CuAuS in No. 63 was studied in r²SCAN, from the elastic constants, where its longitudinal sound velocity v_l (polycrystalline average) equals 3.26 km s⁻¹, its v_t (polycrystal) equals 1.20 km s⁻¹ and its elastic Debye temperature equals 136 K.